formula  space group  functional  result
Zr2TiNi2  Immm  r²SCAN  product of resistivity and electron mean free path along the least favourable axis 12.3 ×10⁻¹⁶ Ω m²
Dy3Mn3Ga2Si  P-62m  r²SCAN  product of resistivity and electron mean free path along the least favourable axis 117 ×10⁻¹⁶ Ω m²
La2Pd7Al12  P-6  r²SCAN  product of resistivity and electron mean free path along the least favourable axis 59.4 ×10⁻¹⁶ Ω m²
AuRhSe4  C2/m  r²SCAN  product of resistivity and electron mean free path along the least favourable axis 382 ×10⁻¹⁶ Ω m²
Rh2VSn  I4/mmm  r²SCAN  product of resistivity and electron mean free path along the least favourable axis 73.8 ×10⁻¹⁶ Ω m²
Y2Pt3Al  P6_3/mmc  r²SCAN  product of resistivity and electron mean free path along the least favourable axis 27.0 ×10⁻¹⁶ Ω m²
Li3Cr2ZrS6  C2/m  r²SCAN  product of resistivity and electron mean free path along the least favourable axis 106 ×10⁻¹⁶ Ω m²
Y5Rh  C2/m  r²SCAN  product of resistivity and electron mean free path along the least favourable axis 44.3 ×10⁻¹⁶ Ω m²
Cu2NiSnSe4  C2  r²SCAN  product of resistivity and electron mean free path along the least favourable axis 590 ×10⁻¹⁶ Ω m²
MoNiB2  P2_1/m  r²SCAN  product of resistivity and electron mean free path along the least favourable axis 18.9 ×10⁻¹⁶ Ω m²
Mg5Ag6Zn  Immm  r²SCAN  product of resistivity and electron mean free path along the least favourable axis 12.2 ×10⁻¹⁶ Ω m²
SrIrZnGa2  P4/mmm  r²SCAN  product of resistivity and electron mean free path along the least favourable axis 23.0 ×10⁻¹⁶ Ω m²; spin polarization of the current 17 %
La8P3OS4  R-3m  r2SCAN+rVV10  product of resistivity and electron mean free path along the least favourable axis 24.5 ×10⁻¹⁶ Ω m²
Cr2Mn4Ga3N3  C2/c  r²SCAN  product of resistivity and electron mean free path along the least favourable axis 48.6 ×10⁻¹⁶ Ω m²
MoMn2B4  Immm  r²SCAN  product of resistivity and electron mean free path along the least favourable axis 14.1 ×10⁻¹⁶ Ω m²; spin polarization of the current -18 %
Sr4Mg3Rh2  C2/m  r²SCAN  product of resistivity and electron mean free path along the least favourable axis 35.5 ×10⁻¹⁶ Ω m²
Zr10Sn3Sb3  P-62m  r²SCAN  product of resistivity and electron mean free path along the least favourable axis 52.0 ×10⁻¹⁶ Ω m²
Ti2FeRh  P4/mmm  r²SCAN  product of resistivity and electron mean free path along the least favourable axis 12.5 ×10⁻¹⁶ Ω m²; spin polarization of the current 29 %
Mo2Cr3B4  P2_1/c  r²SCAN  product of resistivity and electron mean free path along the least favourable axis 22.5 ×10⁻¹⁶ Ω m²
UAl2Si  P4/mmm  r²SCAN  product of resistivity and electron mean free path along the least favourable axis 14.6 ×10⁻¹⁶ Ω m²
TiCu2Zn2  Immm  r²SCAN  product of resistivity and electron mean free path along the least favourable axis 26.1 ×10⁻¹⁶ Ω m²
BaSrCa4  P2/m  r²SCAN  product of resistivity and electron mean free path along the least favourable axis 83.2 ×10⁻¹⁶ Ω m²
Ba2LaIn2Sb4  C2/m  r2SCAN+rVV10  product of resistivity and electron mean free path along the least favourable axis 109 ×10⁻¹⁶ Ω m²
Fr2YbF4  I4/mmm  r²SCAN  product of resistivity and electron mean free path along the least favourable axis 150 ×10⁻¹⁶ Ω m²
Au6GaGe2  C2/m  r²SCAN  product of resistivity and electron mean free path along the least favourable axis 17.1 ×10⁻¹⁶ Ω m²
Fe2Pd4Au3  C2/m  r²SCAN  product of resistivity and electron mean free path along the least favourable axis 14.6 ×10⁻¹⁶ Ω m²; spin polarization of the current 49 %
CaMoB4  P6/mmm  r²SCAN  product of resistivity and electron mean free path along the least favourable axis 42.3 ×10⁻¹⁶ Ω m²
PaPdP2  I4/mmm  r²SCAN  product of resistivity and electron mean free path along the least favourable axis 202 ×10⁻¹⁶ Ω m²
MnFe2InC  C2/m  r²SCAN  product of resistivity and electron mean free path along the least favourable axis 24.3 ×10⁻¹⁶ Ω m²
BaLaMg2  Pmm2  r²SCAN  product of resistivity and electron mean free path along the least favourable axis 31.6 ×10⁻¹⁶ Ω m²
Lu4CoB13  P4/mnc  r²SCAN  product of resistivity and electron mean free path along the least favourable axis 29.0 ×10⁻¹⁶ Ω m²
ScZn2Al  Amm2  r²SCAN  product of resistivity and electron mean free path along the least favourable axis 14.3 ×10⁻¹⁶ Ω m²